r2SCAN+U run on K3Mg2VF9 (P-3m1) finished: magnetic moment at the V site = 2.27 μ_B
r2SCAN+rVV10 run on Pt3MgO8 (R-3m) finished: CIE L* = 50, colour parameter a* = -3, CIE 1976 b* coordinate = -5, C* (CIELAB color) = 6
r²SCAN run on AlRuCoSc (F-43m) finished: partial DOS of Sc 3d states at EF per eV and Sc atom = 0.65, partial DOS of Co 3d states at EF per eV and Co atom = 0.98, partial DOS of Ru 4d states at EF per eV and Ru atom = 0.85, partial DOS of Al 3p states at EF per eV and Al atom = 0.71
r2SCAN + SOC run on CdCN2 (R-3m), free carriers (electrons) finished: Seebeck coefficient α for a doping density of 1e+18/cm³ at 900 K = -704 μV K⁻¹, Seebeck coefficient α for a doping density of 1e+19/cm³ at 900 K = -506 μV K⁻¹, Seebeck coefficient α for a doping density of 1e+20/cm³ at 900 K = -312 μV K⁻¹, Seebeck coefficient α for a doping density of 1e+21/cm³ at 900 K = -140 μV K⁻¹
r²SCAN run on Au4YSi2 (Cmmm) finished: partial DOS of Y 4d states at EF per eV and Y atom = 0.40, partial DOS of Au 5d states at EF per eV and Au atom = 0.077, partial DOS of Si 3p states at EF per eV and Si atom = 0.24
vdW-DF2 run on CuAsN2 (I-42d) finished: mean atomic volume = 13 Å^3/atom
LDA run on BaAgNaSe2 (Cmme), on the lattice of BaAgCuSe2 finished: calculated min. direct gap = 1.017 eV
r²SCAN run on Mg2AuAlTe4 (I-42m) finished: lowest zone-centre optic mode frequency (negative when imaginary) = 27.12 cm⁻¹, direction-averaged optical dielectric constant = 6.997, orientationally averaged refractive index in the long-wavelength limit = 2.645
PBEsol run on Sn2Zr4CN (P-3m1) finished: lowest zone-centre optic mode frequency (negative when imaginary) = 67.98 cm⁻¹, ρph(300 K) in the ab plane = 14.71 uOhm cm, c-axis resistivity due to electron-phonon scattering at 300 K = 46.75 uOhm cm, λe-ph = 0.380, 300 K electron mean free path = 7.987 nm
vdW-DF2 run on beta-FeSi2 finished: magnetization M = 0.0 μB per atom
r²SCAN run on VLa6N (P4/nmm) finished: mean atomic volume = 31 Å^3/atom
the study of adsorption in the RPA (on RPBE's orbitals and structures) run on HfZnGe2 (P4/nmm), (001) surface finished: E_top − E_other for CO (RPA, most favorable other site) = -0.50 eV
r²SCAN run on NiErGe (Pnma) finished: elastic shear modulus = 66.9 GPa, tensile modulus = 169 GPa, Poisson ratio = 0.26, density ρ = 9.68 g/cm3, hydrostatic bulk modulus = 119 GPa, universal anisotropy index A^U = 0.19
r2SCAN+rVV10 run on Sc4BiTe3 (I4/mmm) finished: 450 nm reflectance = 34 %, 550 nm reflectance = 28 %, 633 nm reflectance = 27 %, 650 nm reflectance = 27 %
HSE06 + SOC run on Sr2BaS3 (P-3m1), free carriers (electrons) finished: Seebeck coefficient α for a doping density of 1e+18/cm³ at 900 K = -640 μV K⁻¹, Seebeck coefficient α for a doping density of 1e+19/cm³ at 900 K = -442 μV K⁻¹, Seebeck coefficient α for a doping density of 1e+20/cm³ at 900 K = -249 μV K⁻¹, Seebeck coefficient α for a doping density of 1e+21/cm³ at 900 K = -85 μV K⁻¹
r²SCAN run on LaMg3Co8 (R3m) finished: EFG Vzz (La) = -4.98 ×10²¹ V/m², La quadrupolar asymmetry parameter ηQ = 0.00, magnitude of the La quadrupole coupling constant = 24.8 MHz, highest nuclear quadrupole resonance frequency of lanthanum = 5.31 MHz
r²SCAN run on BaPO3F (P21/c) finished: compression modulus = 54 GPa
rVV10 run on C14H8Fe2N6O4S4 (P-1) finished: calculated Eg = 0.9 eV
PBEsol+SOC run on NiCo4Pd (P2/m) finished: DOS near EF (about ±0.2 eV) = 0.910 states/eV per atom, max. atomic spin moment ms = 1.703 μ_B, magnitude of the largest atomic orbital magnetic moment = 0.075 μ_B
r2SCAN+rVV10 shifted to the HSE06 gap run on RbSrTaS4 (P21/m) finished: direct-transition absorption onset at α = 1 × 10⁴ cm⁻¹ = 3.74 eV, calculated E_onset − Eg = 0.29 eV, direct-transition absorption onset at α = 10 × 10⁴ cm⁻¹ = 3.90 eV, α_dir(589 nm) = 0.00 per μm, ideal solar cell efficiency η (thickness L = 0.5 μm, direct absorption) = 0.5 %
r2SCAN+rVV10 run on AuFeTe4 (C2/m) finished: magnitude of the Fe spin magnetic moment with spin-orbit coupling = 2.83 μ_B, total spin moment (SOC included) = 2.62 μB per formula unit
r2SCAN + SOC run on NiCo8Zr3 (R3m) finished: local orbital moment on Ni for spin quantisation along the c axis = 0.026 μ_B, local orbital moment on Ni for spin quantisation along the a axis = 0.031 μ_B
LDA run on Al6Cu2AgNi (P3m1) (remark: doubtful: it includes the strain energy of another functional's geometry) finished: E_f = -0.3 eV/atom
HSE06 run on BiCa2Ba2SbS(112) surface (I4mm), outermost layer a half layer of S, subsurface Sb, from the bulk band edges finished: E_vac − E_VBM = 4.2 eV